First-principles data

AgIn24As7Se48 (P1) / r2SCAN+rVV10 / total spin moment per formula unit 0.00 μB
Sr2Pt13Au4 (R-3m) / r²SCAN / total spin moment per formula unit 0.00 μB
C14 MgZn2 / PBE / total spin moment per formula unit 0.00 μB
MnCo4Ni4 (I4/mmm) / HSE06 / total spin moment per formula unit 15.71 μB
PtIrBr7 (Cmmm) / r2SCAN+rVV10 (remark: the magnetic order is undecided) / total spin moment per formula unit 0.80 μB
BiTa3O9 (P21/m) / HSE06 / total spin moment per formula unit 0.00 μB
K2LiInF6 (Fm-3m) / r²SCAN / total spin moment per formula unit 0.00 μB
Ba3Ir2CrO9 (P63/mmc) / r²SCAN (remark: another spin order may be lower) / total spin moment per formula unit 5.90 μB
YCo3 (Cmcm) / r²SCAN / total spin moment per formula unit 4.19 μB
RbNa2NpI6 (R3) / r2SCAN+rVV10 / total spin moment per formula unit 4.0 μB
CsCuCl3 (P6122) / r²SCAN / total spin moment per formula unit 0.00 μB
Li2SnSiS4 (I-42m) / r2SCAN+rVV10 / total spin moment per formula unit 0.00 μB